According to r²SCAN+rVV10, C₂₄H₃₁KN₄O₁₆ (P-1) has a distance between the nearest carbon and hydrogen atoms of 1.08 Å, a distance between the nearest oxygen and hydrogen atoms of 1.20 Å, a distance between the nearest oxygen and nitrogen atoms of 1.23 Å, a distance between the nearest carbon and oxygen atoms of 1.29 Å, a NN C–C separation of 1.37 Å and a distance between the nearest potassium and oxygen atoms of 2.69 Å.

At the DFT (r2SCAN) level, Sr₂PtAgSn₂ (Pmc2₁) shows a distance between the nearest platinum and tin atoms of 2.75 Å, a distance between the nearest silver and tin atoms of 2.86 Å, a distance between the nearest strontium and silver atoms of 3.27 Å and a distance between the nearest strontium and platinum atoms of 3.27 Å.

According to DFT (r2SCAN), CsAsTeO₆ (P312) has a distance between the nearest arsenic and oxygen atoms of 1.85 Å, a distance between the nearest tellurium and oxygen atoms of 1.94 Å and a distance between the nearest cesium and oxygen atoms of 3.06 Å.

According to DFT (r2SCAN), Sr₃WO₆ (tristrontium tungstate) (R-3) has a distance between the nearest tungsten and oxygen atoms of 1.93 Å and a distance between the nearest strontium and oxygen atoms of 2.46 Å.